Computed values

HSE06 gives MgMnV5O12 (space group P1) a calculated least direct gap of 1.86 eV. PBEsol gives ZnAl2O4 spinel (space group Fd-3m) (-3% biaxial strain in the (110) plane) a lowest optical phonon at the zone centre (negative if imaginary) of 189.3 cm⁻¹, a mean electronic relative permittivity of 3.450 and a long-wavelength refractive index (mean over directions) of 1.857. When unstrained ZnAl2O4 (gahnite, Fd-3m) is measured, the refractive index is 1.82 (at 589 nm, natural mineral). PBEsol predicts that NdFeSi (space group P4/nmm) has a formation energy of -0.62 eV per atom. r2SCAN predicts that Sr2IrPtAl4 (space group Amm2) has an interband ε2 (3 eV) of 6.9 and an interband ε2 (5 eV) of 5.0. r2SCAN with HSE06 band edges predicts that Pt on Mg's site in La2MgPtO6 (space group P21/c) (in the growth that favours it most) has a formation energy with Fermi level at valence band top (charge +2) of -1.59 eV, a formation energy with Fermi level at valence band top (charge 0) of 2.42 eV, a formation energy with Fermi level at valence band top (charge -1) of 5.28 eV and a formation energy with Fermi level at valence band top (charge -2) of 7.93 eV. HSE06 predicts that FrKAu4P2 (space group I-4m2) has a calculated widest gap near the Fermi level of 1.627 eV and a calculated gap between filled and empty levels of 1.627 eV. r2SCAN+rVV10 gives I4/mmm Bi2O2Se(103) on F-43m GaAs(110) a work of separation of 0.65 J/m², a shortest distance across of 1.89 Å and an interface dipole of -0.60 eV. r2SCAN gives Li17Ag3Sn6 (space group P31m) an absorption of a small sphere in water (400 to 700 nm) of 17 μm²/μm³ and an absorption of a small sphere in water (700 to 1350 nm) of 8.9 μm²/μm³. r2SCAN with HSE06 band edges predicts that a fluorine substitutional on oxygen (FO) in Ba2HfTiO6 (space group P4mm) (site 1b at 0.5 0.5 0.96) (remark: further charges may be stable) has a unpaired electrons (charge +1) of 0.00 and a unpaired electrons (charge 0) of 1. r2SCAN+rVV10 predicts that Cs2PbThS4 (space group P2/m) has an electron mass (along b) of 0.46 m_e, an electron mass (along [101]) of 0.58 m_e and an electron mass (at 6° from [10−1]) of 2.8 m_e. r2SCAN+U and HSE06 predicts that SnV3O8 (space group Cm) has a largest longitudinal e of 1.22 C/m², a largest longitudinal d of 14.6 pC/N, a largest shear d of 38.2 pC/N, a size of hydrostatic d of 4.2 pC/N, a largest longitudinal g of 50.8 mV m/N and a largest thickness coupling k2 of 2.7 %. HSE06 predicts that Y on Ba's site in BaSb2F12 (space group P-1) has a transition level above valence band (+1/-1) of 5.18 eV and a transition level below conduction band (+1/-1) of 2.20 eV. r2SCAN+U predicts that Y2MgMnO6 (space group P21/c) has a site moments (Mn) of 2.60 μB. r2SCAN predicts that La2CoIr3P4 (space group P-4m2) has a plasma frequency of 2.73 eV, a rms Fermi velocity of 3.29 ×10⁵ m/s, a resistivity times mean free path of 26.0 ×10⁻¹⁶ Ω m², a lowest plasma frequency of 2.05 eV, a highest plasma frequency of 3.01 eV and a resistivity times mean free path along best axis of 22.1 ×10⁻¹⁶ Ω m². r2SCAN gives Au3Sb (space group Cmcm) a states at the Fermi level of 0.29 per eV per atom. r2SCAN gives V6Cr5Ru (space group Immm) a site moments (Ru) of 0.41 μB. r2SCAN predicts that 3R-CuAlO2 has a mean on site force constant (Cu) of 173 N/m, a mean on site force constant (Al) of 333 N/m and a mean on site force constant (O) of 294 N/m. r2SCAN predicts that Gd2Si2O7 (space group P21/c) has an elastic constant (C11) of 271 GPa, an elastic constant (C12) of 52.6 GPa, an elastic constant (C13) of 55.6 GPa, an elastic constant (C22) of 197 GPa, an elastic constant (C23) of 65.4 GPa and an elastic constant (C33) of 233 GPa. PBEsol gives LiSbTe2 (space group R-3m) a lowest optical phonon at the zone centre (negative if imaginary) of 66.96 cm⁻¹. r2SCAN gives Sr2Au6Ga3 (space group R-3c) a width of hyperbolic range of 0.00 eV and a mean interband ε2 from 800 to 2500 nm of 53. r2SCAN+rVV10 gives Ga2Te5 (space group C2/m) a hole mass (along b) of 0.18 m_e, a hole mass (at 21° from c) of 0.48 m_e and a hole mass (at 21° from the normal to the bc plane) of 2.4 m_e. r2SCAN gives Y3GaAl2 (space group P-3m1) a nearest neighbours (Y–Al) of 3.09 Å and a nearest neighbours (Y–Ga) of 3.09 Å. r2SCAN+U gives NiTi2O5 (space group C2/c) (at 600 K) a median free path (heat carriers) of 15 nm, a median speed (heat carriers) of 3.9 km/s and a median lifetime (heat carriers) of 3.2 ps. HSE06 gives the (11-20) surface of SrPdF6 (space group R-3m) (14.5 Å film) a surface energy of 0.16 J/m².